Calculated properties

compound	space group	functional	unit cell volume [Å³]	number of atoms in the cell
Ga₂BSb₃	P3m1, no. 156	PET-OMAD-S (machine-learned potential)	148.1	6